Simulation summary

With r2SCAN+rVV10, we obtain for C12H24CoN18O10 [P-1] a principal component of the electric field gradient at the cobalt site of -16.7 ×10²¹ V/m², an EFG asymmetry parameter η at the Co site of 0.05, an abs(C_Q) for Co of 169 MHz and a highest zero-field quadrupole resonance frequency of the Co nuclei of 36.2 MHz.